Within r²SCAN, francisite-type ClCu₃O₈Se₂Y is found to have a root mean square displacement (RMSD) of O along the crystallographic a axis at 298 K of 0.111 Å, an rms displacement u_rms of O along [010] at T = 298 K of 0.106 Å and an rms displacement of O along c at 298 K of 0.095 Å.

CoFeGe2O6 in C2/c was studied in r2SCAN+U, where its root mean square displacement (RMSD) of Co along the crystallographic a axis at 298 K equals 0.086 Å, its rms displacement u_rms of Co along [010] at T = 298 K equals 0.073 Å, its rms displacement of Co along c at 298 K equals 0.072 Å, its root mean square displacement (RMSD) of Fe along the crystallographic a axis at 298 K equals 0.078 Å, its rms displacement u_rms of Fe along [010] at T = 298 K equals 0.072 Å and its rms displacement of Fe along c at 298 K equals 0.072 Å.

CuGa₅Se₈ in P4̄2m, tetragonal was studied in r²SCAN, where its rms displacement of Cu along c at 298 K equals 0.125 Å, its rms displacement of Cu perpendicular to c at 298 K equals 0.135 Å, its rms displacement of Ga along c at 298 K equals 0.103 Å, its rms displacement of Ga perpendicular to c at 298 K equals 0.100 Å, its rms displacement of Se along c at 298 K equals 0.098 Å and its rms displacement of Se perpendicular to c at 298 K equals 0.101 Å.

C₈H₂₀Cu₃N₂O₁₄P₄ in P1̄, triclinic was studied in r2SCAN+rVV10, where its root mean square displacement (RMSD) of Cu along the crystallographic a axis at 298 K equals 0.116 Å, its rms displacement u_rms of Cu along [010] at T = 298 K equals 0.085 Å, its rms displacement of Cu along c at 298 K equals 0.105 Å, its root mean square displacement (RMSD) of C along the crystallographic a axis at 298 K equals 0.138 Å, its rms displacement u_rms of C along [010] at T = 298 K equals 0.128 Å and its rms displacement of C along c at 298 K equals 0.150 Å.

Within r²SCAN, Ga₂O₅P in P1̄, triclinic is found to have a root mean square displacement (RMSD) of O along the crystallographic a axis at 298 K of 0.078 Å, an rms displacement u_rms of O along [010] at T = 298 K of 0.082 Å and an rms displacement of O along c at 298 K of 0.076 Å.

manganese(II) hexacyanoruthenate(II) in P3̄1m, trigonal was studied in r²SCAN, where its rms displacement of N along c at 298 K equals 0.112 Å and its rms displacement of N perpendicular to c at 298 K equals 0.122 Å.

ZnCoSnO4 in Imma was studied in r2SCAN+U, where its root mean square displacement (RMSD) of Sn along the crystallographic a axis at 298 K equals 0.067 Å, its rms displacement u_rms of Sn along [010] at T = 298 K equals 0.053 Å, its rms displacement of Sn along c at 298 K equals 0.060 Å, its root mean square displacement (RMSD) of O along the crystallographic a axis at 298 K equals 0.075 Å, its rms displacement u_rms of O along [010] at T = 298 K equals 0.070 Å and its rms displacement of O along c at 298 K equals 0.073 Å.

Within r2SCAN+U, As₂MnO₆ in P3̄1m, trigonal is found to have an rms displacement of Mn along c at 298 K of 0.075 Å, an rms displacement of Mn perpendicular to c at 298 K of 0.083 Å, an rms displacement of As along c at 298 K of 0.066 Å, an rms displacement of As perpendicular to c at 298 K of 0.053 Å, an rms displacement of O along c at 298 K of 0.074 Å and an rms displacement of O perpendicular to c at 298 K of 0.069 Å.

Within r2SCAN+U, MoO₄Sc in Pbcn, orthorhombic is found to have a root mean square displacement (RMSD) of Sc along the crystallographic a axis at 298 K of 0.076 Å, an rms displacement u_rms of Sc along [010] at T = 298 K of 0.077 Å, an rms displacement of Sc along c at 298 K of 0.068 Å, a root mean square displacement (RMSD) of Mo along the crystallographic a axis at 298 K of 0.056 Å, an rms displacement u_rms of Mo along [010] at T = 298 K of 0.056 Å and an rms displacement of Mo along c at 298 K of 0.057 Å.

L10 iron palladium was studied in r²SCAN, where its rms displacement of Fe along c at 298 K equals 0.068 Å, its rms displacement of Fe perpendicular to c at 298 K equals 0.084 Å, its rms displacement of Pd along c at 298 K equals 0.082 Å and its rms displacement of Pd perpendicular to c at 298 K equals 0.065 Å.

Ba₂ClCo₂F₇ in P2₁/m, monoclinic was studied in r2SCAN+U, where its root mean square displacement (RMSD) of Cl along the crystallographic a axis at 298 K equals 0.123 Å, its rms displacement u_rms of Cl along [010] at T = 298 K equals 0.111 Å, its rms displacement of Cl along c at 298 K equals 0.099 Å, its root mean square displacement (RMSD) of F along the crystallographic a axis at 298 K equals 0.133 Å, its rms displacement u_rms of F along [010] at T = 298 K equals 0.129 Å and its rms displacement of F along c at 298 K equals 0.115 Å.

Within r²SCAN, BiCuS₄Zr in Imma, orthorhombic is found to have a root mean square displacement (RMSD) of Bi along the crystallographic a axis at 298 K of 0.112 Å, an rms displacement u_rms of Bi along [010] at T = 298 K of 0.096 Å, an rms displacement of Bi along c at 298 K of 0.101 Å, a root mean square displacement (RMSD) of Cu along the crystallographic a axis at 298 K of 0.115 Å, an rms displacement u_rms of Cu along [010] at T = 298 K of 0.144 Å and an rms displacement of Cu along c at 298 K of 0.116 Å.